Calculated properties

At the rev-vdW-DF2 level, SbTe5 (P2/m) shows a unit cell volume of 191.9 Å³, a number of atoms in the cell of 6 and a volume per atom of 31.98 Å³.

At the HSE06 hybrid DFT level, ordered BaS₀.₂₅Se₀.₇₅ (R3̄m) shows a conventional cell volume (hexagonal axes) of 853.8 Å³, a number of atoms in the cell of 24 and a volume per atom of 35.57 Å³.

According to r²SCAN+D3(BJ), Bi4SSeTe4 (Cm) has a unit cell volume (20 atoms) of 645.5 Å³.

According to r2SCAN meta-GGA, Cu₂Ni₄Sn₃Sb₃ (R32) has a unit-cell volume (hexagonal axes) of 630.7 Å³ and a number of formula units Z of 3.

At the r2SCAN meta-GGA level, TiInF₆ (R3̄m) shows a conventional cell volume (hexagonal axes, 24 atoms) of 295.9 Å³ and a volume per atom of 12.33 Å³.

At the SG4 level, Ca2CuAl7 (P4mm) shows a volume of the unit cell (Z = 1) of 195.3 Å³.

According to SCAN, NdS (Fm-3m) has a cell volume V (Z = 4) of 190.3 Å³.

At the r²SCAN+rVV10 level, KSc(CO₃)₂ (R3̄) shows a cell volume V (hexagonal axes) of 374.1 Å³ and a number of formula units Z of 3.

At the r2SCAN meta-GGA level, Cu₉(PO₄)₈ (P1̄) shows a unit cell volume (49 atoms) of 582.6 Å³.

At the GAM level, Mg₄STe₃ (P3m1) shows a cell volume V of 257.1 Å³ and a number of formula units Z of 1.

According to r2SCAN meta-GGA, PdIn (Pm-3m) has a volume of the unit cell of 34.88 Å³, a number of atoms in the cell of 2 and a volume per atom of 17.44 Å³.

At the HSE06 hybrid DFT level, LaLuPt₂ (Amm2) shows a conventional cell volume of 185.4 Å³ and a number of atoms in the cell of 8.

According to Stillinger-Weber (force field), Hg₄Zn₄S₃Te₅ (P3m1) has a unit cell volume of 433.9 Å³, a number of atoms in the cell of 16 and a volume per atom of 27.12 Å³.

At the r2SCAN meta-GGA level, TaPdPt₂ (Pmmn) shows a conventional cell volume of 123.4 Å³ and a number of atoms in the cell of 8.

At the GGA-PBE level, Fe₆CdGe₆ (Cmcm) shows a unit cell volume (Z = 4) of 731.1 Å³.

According to HSE06 hybrid DFT, Cd2SeTe (R-3m) has a cell volume V (hexagonal axes) of 610.9 Å³ and a number of formula units Z of 6.

According to r2SCAN meta-GGA, Cr₅B₆ (Cmmm) has a volume of the unit cell (Z = 2) of 178.6 Å³ and a volume per atom of 8.120 Å³.

At the PET-OMAD-S (machine-learned potential) level, MgSb₂ (Cmce) shows a conventional cell volume (Z = 12) of 1001 Å³.

At the GGA-PBEsol level, FePt₃ (I4/mmm) shows a cell volume V of 114.5 Å³ and a number of atoms in the cell of 8.

At the r2SCAN meta-GGA level, MgAlSiP3 (C2221) shows a volume of the unit cell of 497.5 Å³ and a number of formula units Z of 4.

At the AM05 level, BaAu₂P₄ (I4/mmm) shows a volume of the conventional unit cell (Z = 2) of 296.6 Å³.

According to r²SCAN+rVV10, ZnSnN2 (P-4m2) has a volume of the unit cell (4 atoms) of 53.32 Å³.

According to SevenNet-l3i5 (machine-learned potential), BaCaW₂S₆ (P4/mmm) has a unit cell volume of 221.5 Å³ and a number of formula units Z of 1.

At the rev-vdW-DF2 level, NiSnBr6 (R3) shows a unit-cell volume (hexagonal axes, Z = 3) of 678.4 Å³.

According to GGA-PBE, ordered Sn₀.₅Si₀.₅O₂ (C222₁) has a unit cell volume (24 atoms) of 417.7 Å³ and a volume per atom of 17.40 Å³.

At the MACE-MPA-0 (machine-learned potential) level, AgCuCdSnS4 (I-4) shows a unit cell volume (Z = 2) of 376.2 Å³.

At the vdW-DF3-opt2 level, ordered AlP₀.₈Sb₀.₂ (I4̄m2) shows a conventional cell volume of 444.3 Å³ and a number of atoms in the cell of 20.

According to PET-OMat-S (machine-learned potential), RuNiGaAl (P4mm) has a unit cell volume (Z = 1) of 52.10 Å³.

According to BLYP, Lu₃InC (Pm3̄m) has a volume of the unit cell (5 atoms) of 112.7 Å³.

At the HSE06 hybrid DFT level, ordered Mo₀.₂₅W₀.₇₅O₃ (Pm) shows a volume of the conventional unit cell of 222.7 Å³, a number of atoms in the cell of 16 and a volume per atom of 13.92 Å³.

At the PBE+D3 level, zircon-type ErVO₄ shows a unit cell volume (24 atoms) of 313.4 Å³.

According to r²SCAN+U+rVV10, Rb₃Cr₂Br₉ (P6₃/mmc) has a unit cell volume of 851.2 Å³, a number of formula units Z of 2 and a volume per atom of 30.40 Å³.